{"formula": "hexagonal PrRhSn", "sg": "#189", "xc": "DFT (r2SCAN)", "vibrational entropy at 50 K [J/(mol K)]": 17.4, "vibrational entropy at 100 K [J/(mol K)]": 51.0, "vibrational entropy at 200 K [J/(mol K)]": 96.9, "vibrational entropy at 298 K [J/(mol K)]": 125.7, "vibrational entropy at 600 K [J/(mol K)]": 177.3, "vibrational entropy at 1000 K [J/(mol K)]": 215.4}
{"formula": "tetragonal Mn4N5Ni", "sg": "#87", "xc": "r²SCAN, harmonic, at constant volume", "r2SCAN harmonic phonon heat capacity at 298 K [J/(mol K)]": 201}
{"formula": "amorphous Ti75Al25", "xc": "DFT (r2SCAN)", "remark": "a learned potential made the glass; some cells are partly ordered", "D(EF) [per eV per atom]": 0.99, "unrenormalized Sommerfeld coefficient γ [×10⁻⁴ k_B/K per atom]": 2.8}
{"formula": "monoclinic ordered Hf2NiAs0.75P0.25", "sg": "#8", "case": "-0.75% equibiaxial strain in (001)", "xc": "PBEsol+DMFT", "γ [mJ/(mol K²)]": 6.728}